Crystal; Space group; measured; Functional; Result
Ga1 Sc1; Cmcm, no. 63; -; r2SCAN; "shear modulus 52.0 GPa; Young's modulus 129 GPa; Poisson ratio 0.24; density 4.78 g/cm³; hydrostatic bulk modulus 82.5 GPa; universal anisotropy index 0.73"
B4 Re1 Y1; Pbam, no. 55; -; r2SCAN; "shear modulus 204 GPa; Young's modulus 475 GPa; Poisson ratio 0.17; density 8.51 g/cm³; hydrostatic bulk modulus 238 GPa; universal anisotropy index 0.02"
ErGa3; Pm-3m; -; r2SCAN; "shear modulus 40.9 GPa; Young's modulus 104 GPa; Poisson ratio 0.27; density 8.41 g/cm³; hydrostatic bulk modulus 76.6 GPa; universal anisotropy index 0.00"
Ni1 P1 Ta4; P4/mcc, no. 124; -; r2SCAN; "shear modulus 124 GPa; Young's modulus 316 GPa; Poisson ratio 0.28; density 14.6 g/cm³; hydrostatic bulk modulus 235 GPa; universal anisotropy index 0.02"
chalcopyrite TlCuS2; -; density 6.32 g/cm³ (chalcopyrite); r2SCAN; "shear modulus 23.3 GPa; Young's modulus 62.4 GPa; Poisson ratio 0.34; density 6.19 g/cm³; hydrostatic bulk modulus 64.3 GPa; universal anisotropy index 1.2"
Cu8SiS6; Pmn21; density 5.05 g/cm³ (orthorhombic, directly measured density); r2SCAN; "shear modulus 28.7 GPa; Young's modulus 76.8 GPa; Poisson ratio 0.34; density 5.24 g/cm³; hydrostatic bulk modulus 79.6 GPa; universal anisotropy index 0.22"
LaAu2Ge2; P4/nmm; -; r2SCAN; "shear modulus 29.8 GPa; Young's modulus 81.6 GPa; Poisson ratio 0.37; density 10.7 g/cm³; hydrostatic bulk modulus 102 GPa"
Al3 Zn3 Zr2; Pmmm, no. 47; -; r2SCAN; "shear modulus 83.0 GPa; Young's modulus 199 GPa; Poisson ratio 0.20; density 5.74 g/cm³; hydrostatic bulk modulus 111 GPa; universal anisotropy index 0.04"
Al1 Ni1 Pd4; Cmmm, no. 65; -; r2SCAN; "shear modulus 60.4 GPa; Young's modulus 163 GPa; Poisson ratio 0.35; density 10.2 g/cm³; hydrostatic bulk modulus 177 GPa; universal anisotropy index 1.5"
Ni2 P2 Sm1; I4/mmm, no. 139; -; r2SCAN; "shear modulus 91.1 GPa; Young's modulus 227 GPa; Poisson ratio 0.25; density 7.62 g/cm³; hydrostatic bulk modulus 149 GPa; universal anisotropy index 0.30"
As1 Ga1 Ge2 Si4; I-42m, no. 121; -; r2SCAN; "shear modulus 60 GPa; Young's modulus 144 GPa"
C13H10BrNO2; P-1, no. 2; -; r2SCAN+rVV10; "shear modulus 5.3 GPa; Young's modulus 13.9 GPa; Poisson ratio 0.31; density 1.75 g/cm³; hydrostatic bulk modulus 11.8 GPa; universal anisotropy index 2.2"